Computed values

Crystal  Space group  Functional  Result
cubic GaCuPdZr  F4̄3m, no. 216  DFT (r2SCAN)  cell volume V (Z = 4) 251.0 Å³; volume per atom 15.69 Å³
Mg2AuGaSe4  I-42m  DFT (PBEsol)  conventional cell volume 400.6 Å³; number of atoms in the cell 16; volume per atom 25.04 Å³